## ordered CdS0.25Se0.75 (space group P-43m)
PBEsol results
volume of the unit cell: 218.7 Å³
number of atoms in the cell: 8
volume per atom: 27.34 Å³

## Ca4PbO5 (space group I4/m)
TM results
unit cell volume: 294.0 Å³
number of atoms in the cell: 20

## RbScS2 (space group R-3m)
HSE06 results
unit-cell volume (hexagonal axes): 292.0 Å³
number of atoms in the cell: 12
volume per atom: 24.33 Å³

## GdZnAsO (space group P4/nmm)
MACE-MPA-0 (machine-learned potential) results
cell volume (Z = 2): 141.4 Å³

## Be3Zn3S5Se (space group P3m1)
PBEsol results
cell volume V: 205.7 Å³
number of formula units Z: 1

## Ba2H3Br (space group P-3m1)
r2SCAN+rVV10 results
unit cell volume: 128.2 Å³
number of formula units Z: 1

## hexagonal close-packed tin
HSE06 results
volume of the unit cell: 53.77 Å³
number of atoms in the cell: 2

## SnSiO4 (space group P63mc)
PBEsol results
volume of the unit cell: 269.8 Å³
number of formula units Z: 2
volume per atom: 22.48 Å³

## ZrWN2 (space group P-6)
SevenNet-l3i5 (machine-learned potential) results
unit cell volume: 144.9 Å³
number of formula units Z: 3

## cesium tetrachloropalladate(II) (space group P4/mmm)
PBE results
volume of the unit cell (Z = 1): 274.6 Å³

## RbYTe2 (space group R3m)
SCAN results
conventional cell volume (hexagonal axes): 451.7 Å³
number of atoms in the cell: 12
volume per atom: 37.64 Å³

## Fe2HfBr10 (space group C2/m)
r2SCAN+rVV10 results
conventional cell volume (26 atoms): 743.6 Å³
volume per atom: 28.60 Å³

## HfTi3C2N2 (space group R-3m)
PBEsol results
unit-cell volume (hexagonal axes): 244.4 Å³
number of atoms in the cell: 24

## Mg3O2(SeO3) (space group P21/c)
r2SCAN+rVV10 results
cell volume V (Z = 4): 383.0 Å³
volume per atom: 10.64 Å³

## AsSbSTe2 (space group R3m)
PBEsol results
cell volume V (hexagonal axes, Z = 3): 391.8 Å³

## SbSeS (space group Cm)
rVV10 results
cell volume V: 334.0 Å³
number of formula units Z: 4